DFT results

compound & symmetry & method & result \\
\hline
ZnMgNaRbAs$_2$ & Pmm2 & vdW-DF2 & unit cell volume 167.3 Å³; number of formula units Z 1 \\
InRhLa$_2$ & Pnma & r2SCAN meta-GGA & conventional cell volume 455.7 Å³; number of formula units Z 4 \\